| Compound | Symmetry | Case | Functional | Result |
|---|---|---|---|---|
| ordered Rb0.5Na0.5NH2 | No. 62 | - | r2SCAN+rVV10 | formation energy -0.45 eV per atom |
| silicon oxide phosphate (Si5O(PO4)6) | No. 148 | F incorporated on the O sublattice (F(O)), site 18f at 0.06 0.21 0.96, in the growth that favours it most | r2SCAN with HSE06 band edges | charge-state +1 formation energy (E_F at the VB maximum) -2.57 eV; charge-state 0 formation energy (E_F at the VB maximum) 2.73 eV; charge-state -1 formation energy (E_F at the VB maximum) 7.09 eV |